Crystal  Symmetry  Functional  Unit cell volume [Å³]  Number of formula units Z
L12 SnNi3  Pm-3m  OFR2  49.75  1